{"formula": "inverse perovskite Sr3SnO", "xc": "PBEsol", "cell volume (5 atoms) [Å³]": 132.6}
{"formula": "chalcopyrite ZnGeAs2", "xc": "r2SCAN", "unit-cell volume (16 atoms) [Å³]": 360.8, "volume per atom [Å³]": 22.55}
{"formula": "Ca-Mg-Au-Sn compound CaMgAu2Sn", "sg": "I-4m2", "xc": "HISS", "unit cell volume [Å³]": 232.9, "number of atoms in the cell": 10}
{"formula": "magnesium tantalum oxide (MgTa2O6)", "sg": "Pmn21", "xc": "PET-MAD-S 1.6+D3(BJ) (machine-learned potential)", "unit cell volume [Å³]": 209.6, "number of formula units Z": 2}
{"formula": "V-Ni compound V5Ni", "sg": "Cmmm", "xc": "PBEsol", "unit cell volume (12 atoms) [Å³]": 149.3}
{"formula": "CdZn2SSe2", "sg": "I-4m2", "xc": "r2SCAN", "cell volume V [Å³]": 281.8, "number of formula units Z": 2}
{"formula": "Ca-Pd-Ga-Sn compound Ca3PdGa3Sn2", "sg": "P-62m", "xc": "PBEsol", "volume of the unit cell (Z = 1) [Å³]": 199.5}
{"formula": "ordered CdSe0.5Te0.5", "sg": "P3m1", "xc": "LDA", "volume of the unit cell [Å³]": 362.5, "number of atoms in the cell": 12, "volume per atom [Å³]": 30.21}
{"formula": "indium gallium aluminum phosphide (InGaAl2P4)", "sg": "P-4m2", "xc": "r2SCAN", "volume of the unit cell [Å³]": 173.0, "number of atoms in the cell": 8}
{"formula": "Y2Pd2In", "sg": "P4/mbm", "xc": "HSE06", "conventional cell volume [Å³]": 220.7, "number of formula units Z": 2}
{"formula": "strontium magnesium tin silicide (SrMg2SnSi)", "sg": "I4mm", "xc": "SCAN+rVV10", "unit cell volume (Z = 2) [Å³]": 248.8}
{"formula": "Co-Pd-Ni compound Co4Pd3Ni3", "sg": "P3m1", "xc": "SevenNet-l3i5 (machine-learned potential)", "unit-cell volume [Å³]": 124.9, "number of formula units Z": 1}
{"formula": "SrLaTa2O3N3", "sg": "P1", "xc": "HSE06", "unit-cell volume (Z = 2) [Å³]": 263.2, "volume per atom [Å³]": 13.16}
{"formula": "In4NPAs2", "sg": "I-4", "xc": "r2SCAN", "cell volume V [Å³]": 383.3, "number of formula units Z": 2, "volume per atom [Å³]": 23.96}
{"formula": "LaY5Sb4As2", "sg": "P1", "xc": "r2SCAN", "volume of the unit cell [Å³]": 348.5, "number of atoms in the cell": 12}
{"formula": "MgB2O4", "sg": "C2/c", "xc": "r2SCAN+rVV10", "cell volume (28 atoms) [Å³]": 216.4}
{"formula": "chromium manganese silicide (CrMnSi2)", "sg": "Pmn21", "xc": "PBEsol", "unit-cell volume (8 atoms) [Å³]": 92.47}
{"formula": "VPd2Cu", "sg": "P4/mmm", "xc": "vdW-DF3-opt1", "conventional cell volume [Å³]": 53.84, "number of formula units Z": 1, "volume per atom [Å³]": 13.46}
{"formula": "magnesium tin fluoride (MgSnF6)", "sg": "Fm-3m", "xc": "PBEsol", "unit-cell volume [Å³]": 495.6, "number of formula units Z": 4}
{"formula": "Ti6AlGe", "sg": "P-6m2", "xc": "r2SCAN", "unit-cell volume [Å³]": 129.8, "number of atoms in the cell": 8}
{"formula": "In(IO3)3", "sg": "R-3", "xc": "r2SCAN+rVV10", "volume of the unit cell (hexagonal axes) [Å³]": 1150, "number of formula units Z": 6}
{"formula": "VO2", "sg": "Fd-3m", "xc": "PBE", "volume of the conventional unit cell [Å³]": 550.1, "number of formula units Z": 8, "volume per atom [Å³]": 22.92}
{"formula": "RbAsS6", "sg": "Pmn21", "xc": "r2SCAN+rVV10", "cell volume V [Å³]": 439.5, "number of formula units Z": 2, "volume per atom [Å³]": 27.47}
{"formula": "InScSbI", "sg": "P-6m2", "xc": "rev-vdW-DF2", "unit cell volume (Z = 2) [Å³]": 250.7}